DFT results

Cd2PbK2Te4 (C2/m) was studied in r2SCAN+rVV10, where its energy above hull equals 6 meV/atom, its cohesive energy equals 2.75 eV/atom, its density equals 5.41 g/cm³ and its formation energy with spin-orbit coupling equals -0.763 eV/atom.

Within DFT-HSE06, MoN (P6_3/mmc) (+2.4% biaxial strain parallel to (11-20), zero out-of-plane strain) is found to have a lowest optical phonon at the zone centre (negative if imaginary) of 103.2 cm⁻¹.

A substitutional S impurity at the O site (SO) in IrSc3O (Cmcm) (1-in-6 replacement) was studied in DFT-r2SCAN, where its density of states within about 0.4 eV of the Fermi level equals 0.683 states/eV per atom.

Electrons in zircon-type ScVO4 (I41/amd) was studied in HSE06+SOC, where its Seebeck coefficient at 600 K (doping 1e+18 per cm³) equals -595 μV/K, its Seebeck coefficient at 600 K (doping 1e+19 per cm³) equals -398 μV/K, its Seebeck coefficient at 600 K (doping 1e+20 per cm³) equals -208 μV/K and its Seebeck coefficient at 600 K (doping 1e+21 per cm³) equals -68 μV/K.

In experiments on UNTe (P4/nmm), the density is 10.24 g/cm³ (PbFCl type, measured directly, not X-ray density, direct density measurement). UNTe (P4/nmm) was studied in DFT-r2SCAN, where its shear modulus equals 28.1 GPa, its Young's modulus equals 68.4 GPa, its Poisson ratio equals 0.22, its density equals 9.60 g/cm³, its hydrostatic bulk modulus equals 20.1 GPa and its universal anisotropy index equals 5.8.

Ga3IrLa3 (C2/m) was studied in DFT-r2SCAN, where its resistivity times mean free path along worst axis equals 26.2 ×10⁻¹⁶ Ω m².

Cl at an interstitial site (Cl(i)) in β-Ga2O3 (C2/m) was studied in r2SCAN with HSE06 band edges, where its emission width at 300 K (hole capture at charge -1) equals 0.65 eV.

Zr2Hf4C3O2 (C2) was studied in DFT-HSE06, where its calculated band gap equals 0.00 eV.

A neutral Ni vacancy (VNi) in NiLa2 (C2/m) (30 atoms per supercell) was studied in DFT-PBEsol, where its mean outward shift of the defect site's first shell of neighbours equals -0.023 Å and its largest shift of a host atom equals 0.165 Å.

Within DFT-r2SCAN, Fe56Ni27B17 amorphous alloy (remark: a learned potential made the glass) is found to have a density of 7.71 g/cm³.

Within DFT-r2SCAN, Ga4LaNaS8 (Fddd) is found to have a hole mass (along c) of 0.89 m_e, a hole mass (along a) of 2.0 m_e and a hole mass (along b) of 2.4 m_e.

Within DFT-r2SCAN, the (112) facet of PtZrLa (Pnma) is found to have a surface energy of 1.25 J/m2.

Ni4Y2Ge3Sb (P-4m2) was studied in DFT-r2SCAN, where its plasma frequency equals 4.61 eV, its rms Fermi velocity equals 5.22 ×10⁵ m/s, its resistivity times mean free path equals 12.5 ×10⁻¹⁶ Ω m², its lowest plasma frequency equals 4.04 eV, its highest plasma frequency equals 4.88 eV and its resistivity times mean free path along best axis equals 11.0 ×10⁻¹⁶ Ω m².

Y5HfAs6 (C2/m) was studied in DFT-r2SCAN, where its unscreened plasma energy of free electrons equals 3.31 eV, its least unscreened plasma energy over polarisations equals 3.20 eV, its lowest plasmon equals 0.89 eV, its width of clear window above plasmon equals 0.07 eV, its sunlight absorbed by an opaque piece equals 62 % and its daylight through a 10 nm film equals 36 %.

a Ga2Te5(101) (I4/m)/Cu2SiSe3(010) (Cc) heterostructure was studied in r2SCAN+rVV10 with HSE06 band edges, where its valence offset (film less substrate) equals -0.38 eV and its conduction offset (film less substrate) equals -0.30 eV.

PdNi3La2Sb4 (P-4m2) was studied in DFT-r2SCAN, where its electrons per atom (filled shells, Pd 4d) equals 9.3, its band centre from the Fermi level (filled shells, Pd 4d) equals -3.47 eV, its electrons per atom (filled shells, Sb 5s) equals 1.6, its band centre from the Fermi level (filled shells, Sb 5s) equals -10.00 eV, its electrons per atom (filled shells, Sb 5p) equals 3.5 and its band centre from the Fermi level (filled shells, Sb 5p) equals -3.68 eV.

AlCe3C (Pm-3m) was studied in DFT-r2SCAN (remark: metallic, and in good metals electrons carry most of the heat), where its bulk over shear modulus equals 1.30, its longitudinal sound speed equals 4.41 km/s, its transverse sound speed equals 2.71 km/s, its mean sound speed equals 3.00 km/s, its Debye temperature equals 306 K and its minimum lattice thermal conductivity equals 0.64 W/(m K).

Mobile electrons in Sn2Mg2As3P (C2) was studied in HSE06+SOC, where its Seebeck coefficient at 900 K (doping 1e+18 per cm³) equals -386 μV/K, its Seebeck coefficient at 900 K (doping 1e+19 per cm³) equals -208 μV/K and its Seebeck coefficient at 900 K (doping 1e+20 per cm³) equals -137 μV/K.

Within r2SCAN+U, TiHf2O5 (Pbca) is found to have a net magnetic moment of 0.00 μB/atom.

Within DFT-r2SCAN, a-TiO2-HfO2-La2O3 (molar ratio 44.4:38.6:17) (remark: a learned potential made the glass) is found to have a static dielectric constant of 23.9.

V2PbCs2O7 (R-3m) was studied in DFT-HSE06, where its calculated band gap equals 4.45 eV.

Within mBEEF, the (100) surface of In3B2PAs4 (Imm2) (5.7 Å film) is found to have a density of states within about 0.2 eV of the Fermi level of 0.137 states/eV per atom.

Within DFT-r2SCAN, the (001) facet of Ruddlesden-Popper ZrBa2O4 (I4/mmm) is found to have a surface energy of 0.60 J/m2.

Within DFT-r2SCAN, Y5In2Si2 (Cmce) is found to have a colour CIELAB (L*) of 74, a colour CIELAB (a*) of 0.00, a colour CIELAB (b*) of 5 and a colour CIELAB (C*) of 5.

Fm-3m PbSe(110) on I-43d Sc4C3(110) was studied in r2SCAN+rVV10 with HSE06 band edges, where its valence offset (film less substrate) equals -0.772 eV and its conduction offset (film less substrate) equals -1.43 eV.

Within DFT-r2SCAN, Ra2RbAtO6 (R-3) is found to have an energy above hull of 0.0 meV/atom, a density of 7.40 g/cm³ and a formation energy with spin-orbit coupling of -1.621 eV/atom.

Within r2SCAN+rVV10 with HSE06 band edges, a Te vacancy (VTe) in AgBaTeF (P4/nmm) is found to have a unpaired electrons (charge +2) of 0.00, a unpaired electrons (charge +1) of 1, a unpaired electrons (charge 0) of 0.00, a unpaired electrons (charge -1) of 1 and a unpaired electrons (charge -2) of 2.

Pt3Y deposited on a-SiO2 was studied in r2SCAN with HSE06 band edges (remark: a learned potential made the glass; doubtful), where its hole barrier equals 5.19 eV.

K3YF6 (P21/c) was studied in rVV10, where its calculated least direct gap equals 6.39 eV.

Bi4PtPd3 (Cm) was studied in DFT-r2SCAN, where its calculated band gap with spin-orbit coupling equals 0.00 eV.

Sr2NI(0001) (R-3m) with a MoS2(0001) (P6_3/mmc) overlayer was studied in r2SCAN+rVV10, where its work of separation equals 0.18 J/m², its shortest distance across equals 3.72 Å and its interface dipole equals 0.15 eV.

Within DFT-r2SCAN, Eu (Cmme) is found to have a states at the Fermi level per eV per atom of its element (Eu 5d) of 0.46 and a states at the Fermi level per eV per atom of its element (Eu 4f) of 0.10.